1. AlZnAsS (R3m, no. 160): r2SCAN meta-GGA electron mass m* in the basal (ab) plane 0.22 m_e, electron effective mass along the c axis 0.20 m_e
2. Ba$_2$HOBr (P3m1, no. 156): r2SCAN+rVV10 electron mass m* in the basal (ab) plane 1.7 m_e, electron effective mass along the c axis 2.4 m_e
3. NpAc$_2$K$_3$Se$_6$ (C2/m, no. 12): r2SCAN+rVV10 electron effective mass along the b axis 0.54 m_e, electron effective mass perpendicular to the bc plane 0.78 m_e, electron effective mass along the c axis 0.83 m_e
4. Ru$_3$Nb$_2$Ge$_2$ (R3m, no. 160): r2SCAN meta-GGA electron mass m* in the basal (ab) plane 0.36 m_e, electron effective mass along the c axis 0.26 m_e
5. Pm$_2$LaRb$_3$Te$_6$ (C2/m, no. 12): r2SCAN+rVV10 electron effective mass along the b axis 0.46 m_e, electron effective mass along a 0.47 m_e, electron effective mass perpendicular to the ab plane 0.71 m_e
6. CsNaMoO$_4$·2H$_2$O (P2$_1$2$_1$2$_1$, no. 19): r2SCAN meta-GGA electron effective mass along the b axis 8.3 m_e, electron effective mass along the c axis 13 m_e, electron effective mass along a 13 m_e
7. MnCoO$_4$ (P$\bar{1}$, no. 2): r2SCAN+U electron effective mass along a direction 3° from [011] 0.31 m_e, electron effective mass along a direction 3° from [01$\bar{1}$] 0.40 m_e, m$_n$* at 2° to the bc-plane normal 1.2 m_e
8. PuLiK$_2$Cl$_6$ (P2$_1$/c, no. 14): r2SCAN+rVV10 electron effective mass along the b axis 36 m_e, m$_n$* at 19° to the bc-plane normal 45 m_e